Simulation summary

* EuGe2Na4Te6 (C2): r²SCAN+rVV10 ΔE_hull 0.0 meV per atom, cohesion energy 3.22 eV per atom, D_calc 4.72 g/cc, spin-orbit-corrected formation energy per atom -0.899 eV per atom
* C9H10Br2O (P-1): r²SCAN+rVV10 ΔE_hull 173 meV per atom, cohesion energy 4.61 eV per atom, D_calc 2.06 g/cc
* Br8K2NaU (P2/m): r²SCAN+U ΔE_hull 82 meV per atom, D_calc 3.42 g/cc
* Ge2NpO8Rb3 (C2/m): r²SCAN+U ΔE_hull 39 meV per atom, D_calc 5.24 g/cc
* CrCuMnO4 (Imma): r²SCAN ΔE_hull 0.0 meV per atom, cohesion energy 5.01 eV per atom, D_calc 5.51 g/cc
* Mg2O6PSc (C2/c): r²SCAN ΔE_hull 81 meV per atom, cohesion energy 5.82 eV per atom, D_calc 3.20 g/cc
* BaSb2Te4 (Fdd2): r²SCAN+rVV10 ΔE_hull 93 meV per atom, cohesion energy 3.15 eV per atom, D_calc 5.81 g/cc, spin-orbit-corrected formation energy per atom -0.600 eV per atom
* C8H8ClNO (Cc): r²SCAN+rVV10 ΔE_hull 234 meV per atom, cohesion energy 4.89 eV per atom, D_calc 1.48 g/cc
* LuNbO4 (C2/m): r²SCAN ΔE_hull 85 meV per atom, cohesion energy 7.03 eV per atom, D_calc 6.21 g/cc
* GdK4Np3O12 (C2/m): r²SCAN+U (remark: One compound that might be among its lowest competing phases, GdNp5O12 (structure by analogy, space group C2/m, with 18 atoms in its primitive cell), went uncalculated, so the energy above the hull may be too low) ΔE_hull 1 meV per atom
* La3Rb3S8U (R-3m): r²SCAN+rVV10 ΔE_hull 31 meV per atom, cohesion energy 5.15 eV per atom, D_calc 4.06 g/cc, spin-orbit-corrected formation energy per atom -2.100 eV per atom
* Y2Pt2O7 (Fd-3m): r²SCAN ΔE_hull 0.0 meV per atom, cohesion energy 5.84 eV per atom, D_calc 8.55 g/cc, spin-orbit-corrected formation energy per atom -2.261 eV per atom
* Pr4O3Br4 (Pmm2): r²SCAN (remark: 4f levels left out) ΔE_hull 0.0 meV per atom, D_calc 6.04 g/cc
* Cu3O14P4Zn (P21/c): r²SCAN+U ΔE_hull 52 meV per atom, D_calc 4.10 g/cc
* Cs2F8KPb (P2/m): r²SCAN ΔE_hull 66 meV per atom, cohesion energy 3.44 eV per atom, D_calc 4.29 g/cc, spin-orbit-corrected formation energy per atom -2.414 eV per atom
* ClI5NbRb2 (I4mm): r²SCAN+rVV10 ΔE_hull 7 meV per atom, cohesion energy 3.14 eV per atom, D_calc 4.42 g/cc, spin-orbit-corrected formation energy per atom -1.235 eV per atom